ordered Cd0.5Zn0.5O [Pna21], (100) facet by r2SCAN => surface ionisation energy 5.64 eV
BiCa2F [P4/nmm], (001) facet, 8.8 Å slab by r2SCAN+D3(BJ)-ATM+SOC => surface ionisation energy 2.69 eV
BaI4 [P-1], (100) facet, 11.5 Å slab by revTPSS => surface ionisation energy 6.09 eV
CrYSeO6 [P-31c], (0001) facet, terminated by half a layer of CrSe over 3 O, from the bulk band edges by HSE06 => surface ionisation energy 6.13 eV
MoTaO4 [I41md], (100) facet, terminated by O over TaMoO2, from the bulk band edges by r2SCAN+U => surface ionisation energy 5.29 eV
CuPt-ordered In0.5Ga0.5As, (01-18) facet, terminated by As over InGaAs, from the bulk band edges by HSE06 => surface ionisation energy 5.18 eV
BiSbSeTe2 [Cm], two-dimensional (2D) nanosheet, 2L by r2SCAN+D3(BJ) (remark: doubtful) => surface ionisation energy 5.06 eV
Ni5Ba6O15 [R32], (11-20) facet, terminated by 3 Ba over 3 O, from the bulk band edges by HSE06 => surface ionisation energy 4.27 eV
Cu2SiSe2S [Cmc21], (310) surface, ending in Se (out of SiSe2S) over Cu, SiSeS (out of SiSe2S) and Cu, from the bulk band edges by r2SCAN => surface ionisation energy 5.13 eV
Rb2Se5 [C2/m], (010) facet, 12.7 Å slab by MGGAC => surface ionisation energy 4.59 eV
SeO2 [P42/mbc], (110) facet, terminated by half a layer of O over half a layer of Se, half a layer of O, half a layer of Se, 2 O, half a layer of O and Se, from the bulk band edges by HSE06 => surface ionisation energy 9.23 eV
AuLi3S2 [Ibam], (121) facet, terminated by half a layer of Au over Li, from the bulk band edges by r2SCAN => surface ionisation energy 4.61 eV